Within r2SCAN shifted to the HSE06 gap with spin–orbit coupling, Pb2RbCs2Cl7 in I4/mmm, no. 139 is found to have a calculated absorption onset relative to the band gap of 0.00 eV, a direct optical absorption onset E_onset at 10 μm⁻¹ of 3.50 eV, a direct contribution to the absorption coefficient at 589 nm of 0.00 per μm and an ideal PCE at 0.5 μm absorber thickness (direct transitions only) of 18.9 %.
β-InSe in P63/mmc was studied in r2SCAN+rVV10 shifted to the HSE06 gap, where its calculated absorption onset relative to the band gap equals 0.10 eV, its direct optical absorption onset E_onset at 10 μm⁻¹ equals 3.13 eV, its direct contribution to the absorption coefficient at 589 nm equals 2.6 per μm and its ideal PCE at 0.5 μm absorber thickness (direct transitions only) equals 27.7 %.
AgTlSe in Pnma, no. 62 was studied in r2SCAN shifted to the HSE06 gap, where its calculated absorption onset relative to the band gap equals 0.29 eV, its direct optical absorption onset E_onset at 10 μm⁻¹ equals 1.80 eV, its direct contribution to the absorption coefficient at 589 nm equals 20 per μm and its ideal PCE at 0.5 μm absorber thickness (direct transitions only) equals 26.0 %.
Y3TeI7 in P3m1, no. 156 was studied in r2SCAN shifted to the HSE06 gap with spin–orbit coupling, where its calculated absorption onset relative to the band gap equals 0.12 eV, its direct optical absorption onset E_onset at 10 μm⁻¹ equals 3.22 eV, its direct contribution to the absorption coefficient at 589 nm equals 0.00 per μm and its ideal PCE at 0.5 μm absorber thickness (direct transitions only) equals 6.8 %.
wurtz-stannite SnCdAg2S4 was studied in r2SCAN+rVV10 shifted to the HSE06 gap, where its calculated absorption onset relative to the band gap equals 0.12 eV, its direct optical absorption onset E_onset at 10 μm⁻¹ equals 2.81 eV, its direct contribution to the absorption coefficient at 589 nm equals 5.8 per μm and its ideal PCE at 0.5 μm absorber thickness (direct transitions only) equals 29.4 %.
Within r2SCAN+U+rVV10 shifted to the HSE06 gap, Cr2PbRb3Br9 in Cm, no. 8 is found to have a calculated absorption onset relative to the band gap of 0.08 eV, a direct optical absorption onset E_onset at 10 μm⁻¹ of 2.12 eV, a direct contribution to the absorption coefficient at 589 nm of 9.4 per μm and an ideal PCE at 0.5 μm absorber thickness (direct transitions only) of 23.3 %.
V2AlScO6 in P1, no. 1 was studied in r2SCAN+U shifted to the HSE06 gap, where its calculated absorption onset relative to the band gap equals 0.03 eV, its direct optical absorption onset E_onset at 10 μm⁻¹ equals 2.83 eV, its direct contribution to the absorption coefficient at 589 nm equals 0.00 per μm and its ideal PCE at 0.5 μm absorber thickness (direct transitions only) equals 9.7 %.
Nb4AlTe8 in R3m, no. 160 was studied in r2SCAN+rVV10 shifted to the HSE06 gap, where its calculated absorption onset relative to the band gap equals 0.21 eV, its direct optical absorption onset E_onset at 10 μm⁻¹ equals 1.02 eV, its direct contribution to the absorption coefficient at 589 nm equals 20 per μm and its ideal PCE at 0.5 μm absorber thickness (direct transitions only) equals 21.0 %.